Calculated properties

We ran r²SCAN on a (010)-oriented Ba2RuOF6 surface in Cc (terminated by F over F and Ba, from the bulk band edges) and found that its E_vac − E_CBM is 5.3 eV. We ran r²SCAN on a (10-11)-oriented Ba2LaSbO6 surface in R-3 (terminated by a half-occupied layer of La over O, from the bulk band edges) and found that its E_vac − E_CBM is -1.7 eV. We ran r2SCAN shifted to the HSE06 gap on Cs2SnF4 in Cmcm and found that its long-wavelength index of refraction is 1.66, its high-frequency dielectric constant is 2.74, its refractive index at a wavelength of 589 nm is 1.78, its birefringence in the long-wavelength limit is 0.255, its 589 nm birefringence is 0.527 and its direct absorption edge (α = 1 μm⁻¹) is 2.74 eV. When Si on N's site in Ca5Si2N6 in C2/m (site 4i at 0.39 0 0.58, in the growth that favours it most) is calculated with r2SCAN with HSE06 band edges, the defect formation energy ΔHD,q (q = +3, EF = EV) is 0.08 eV, the defect formation energy ΔHD,q (q = 0, EF = EV) is 2.56 eV and the defect formation energy ΔHD,q (q = -1, EF = EV) is 4.24 eV. When SiO2 in P2/c is calculated with r2SCAN+SOC, the energy separation of the spin-split valence bands is 0.00 meV, the valence-band linear Rashba/Dresselhaus spin-splitting coefficient is 0.00 eV Å, the SOC-induced conduction-band spin splitting is 0.00 meV and the spin-splitting strength α in the conduction band is 0.00 eV Å. We ran r²SCAN on Ca2ZnZrS5 in Cmc2_1 and found that its E above hull is 60 meV per atom, its cohesive energy is 4.75 eV atom⁻¹ and its volumetric mass density is 3.41 g/cm^3. We ran r²SCAN on YIrZn11 in C2/m and found that its ωp is 4.28 eV, its Fermi-surface rms average of vF is 5.72 ×10⁵ m/s, its ρλ is 16.8 ×10⁻¹⁶ Ω m², its lowest plasma frequency ωp is 3.65 eV, its ħω_p (max) is 4.88 eV and its product of resistivity and electron mean free path along the most favourable axis is 14.0 ×10⁻¹⁶ Ω m². We ran r²SCAN on Al4CO4 in Cmc2_1 (T = 600 K) and found that its frequency at which the normalised accumulated lattice thermal conductivity reaches 50% is 105 1/cm and its frequency at which the normalised accumulated lattice thermal conductivity reaches 90% is 264 1/cm. We ran r²SCAN on Zr6Ga2Al in P-62m and found that its E_form is -0.4 eV atom⁻¹. When C13H13ClN2OS in P-1 is calculated with r2SCAN+rVV10, the nitrogen 2p occupation number per atom is 3.5, the occupied N 2p band center relative to the valence band maximum is -5.92 eV, the sulfur 3p occupation number per atom is 4.4, the occupied S 3p band center relative to the valence band maximum is -1.28 eV, the chlorine 3p occupation number per atom is 5.1 and the occupied Cl 3p band center relative to the valence band maximum is -3.31 eV. We ran SCAN+rVV10 on Cd3Zn3S2Te4 in P3m1 and found that its volume per atom is 28 Å^3/atom. When Ga5BN6 in P3m1 is calculated with PET-OMAD-S (machine-learned potential), the E_form is -0.5 eV atom⁻¹. When MgPa4O10 in I4/m is calculated with r²SCAN, the shortest Pa–O bond length is 2.29 Å and the shortest Mg–O bond length is 2.34 Å. We ran r2SCAN+SOC on α-Na2PtO3 and found that its Seebeck coefficient S of the undoped material in its most conductive direction at 900 K is -238 μV K⁻¹, its undoped Seebeck coefficient along the second-best conducting direction at 900 K is -50 μV K⁻¹ and its intrinsic Seebeck coefficient along the least conductive principal axis at 900 K is -932 μV K⁻¹. When the β-Al1.5In0.25Ga0.25O3/β-AlInxGa1−xO3 (x = 0.5) heterojunction, coherently strained to (010)-oriented β-AlIn0.5Ga0.5O3 is calculated with a dielectric-dependent hybrid+SOC (remark: this method failed a lab check: barrier for holes), the band offset VBM(β-Al1.5In0.25Ga0.25O3) − VBM(β-AlIn0.5Ga0.5O3) is -0.109 eV. When Fe3Co2Pt4 in C2/m is calculated with r²SCAN, the μ0M is 1.40 T and the spin polarisation at the Fermi level is -47 %. When TiWCr in I4mm is calculated with r²SCAN, the bare intraband plasma frequency ħω_p is 5.48 eV, the lowest bare plasma energy over all polarisations is 3.82 eV, the energy of the lowest plasmon mode is 12.23 eV, the absorptance averaged over the solar spectrum in the opaque limit is 39 %, the visible light transmission (VLT) through a 10 nm film is 14 % and the spectral extent of optical hyperbolicity is 0.00 eV. We ran r²SCAN on C15 NaAu2 and found that its DOS(EF) (with SOC) is 0.25 per eV per atom. When Pt9Ga3B4 in P-62c is calculated with r²SCAN, the electric field gradient Vzz at Ga is 7.86 ×10²¹ V/m², the η of the EFG at Ga is 0.69, the size of the Ga NMR quadrupolar coupling CQ is 32.5 MHz and the position of the highest-frequency peak in the gallium NQR spectrum is 17.5 MHz. When Ag2As3Se6 in C2/m is calculated with r²SCAN, the CIE L* is 79, the CIELAB a* (+ red, − green) is -1, the CIELAB b* (+ yellow, − blue) is -6 and the C*ab is 6. We ran r²SCAN on ErBi2O4Br in P4/mmm and found that its electron band mass is 0.27 m₀. We ran HSE06+SOC on holes in Ca2Ga2GeO7 in P2_1 (remark: The holes are so heavy that they may hop rather than move in bands, which the calculation assumes) and found that its peak thermoelectric power factor per relaxation time at 300 K is 6.1 ×10¹⁰ W/(m K² s), its peak thermoelectric power factor per relaxation time at 600 K is 9.7 ×10¹⁰ W/(m K² s) and its peak thermoelectric power factor per relaxation time at 900 K is 10 ×10¹⁰ W/(m K² s). When NbRhGe in Pnma is calculated with r²SCAN, the calculated bandgap is 0.0 eV. We ran r²SCAN on Sc4Pt5Ag in P4/mmm and found that its DOS(EF) (with SOC) is 0.36 per eV per atom.